First-principles data

PBEsol gives AlBNP in P3m1 ((0001)-plane biaxial strain: +2.4%) an energy relative to the unstrained cell of 16.71 meV/atom and a mean in-plane stress, positive in tension of 9.441 GPa.
a learned potential, on a structure that the potential relaxed and DFT didn't predicts that VTiKO5 in Pmn2_1 has a volume by a learned potential, on a structure that it relaxed and DFT didn't of 14.29 Å³ per atom, a formation energy by a learned potential, on a structure that it relaxed and DFT didn't of -2.699 eV per atom and an energy above rivals by a learned potential, on a structure that it relaxed and DFT didn't of 55 meV per atom.